Calculated properties

Within PET-OMat-S (machine-learned potential), rhombohedral ordered Mg<sub>0.75</sub>Zn<sub>0.25</sub>Se<sub>0.5</sub>Te<sub>0.5</sub> in #160 is found to have a shear modulus (Hill average) of 15.54 GPa, a Young's modulus (Hill average) of 41.32 GPa, an elastic constant C11 of 65.70 GPa, an elastic constant C12 of 30.39 GPa, an elastic constant C13 of 25.67 GPa and an elastic constant C33 of 69.46 GPa. Within PET-OMat-S (machine-learned potential), tetragonal BaPtPb<sub>3</sub> in #107 is found to have a shear modulus (Hill average) of 14.17 GPa, a Young's modulus (Hill average) of 38.80 GPa, an elastic constant C11 of 68.79 GPa, an elastic constant C12 of 40.62 GPa, an elastic constant C13 of 40.08 GPa and an elastic constant C33 of 64.88 GPa. monoclinic Hg<sub>6</sub>S<sub>5</sub>Te in #5 was studied in Stillinger-Weber (force field), where its shear modulus (Hill average) equals 21.93 GPa, its Young's modulus (Hill average) equals 58.97 GPa, its Poisson's ratio (Hill average) equals 0.344, its longitudinal speed of sound in a polycrystal equals 3.437 km/s, its transverse speed of sound in a polycrystal equals 1.674 km/s and its elastic Debye temperature equals 188.1 K. Within MACE-MPA-0 (machine-learned potential), tetragonal ScAuAg in #107 is found to have a shear modulus (Hill average) of 49.39 GPa, a Young's modulus (Hill average) of 129.1 GPa, an elastic constant C11 of 140.8 GPa, an elastic constant C12 of 98.60 GPa, an elastic constant C13 of 80.84 GPa and an elastic constant C33 of 207.9 GPa.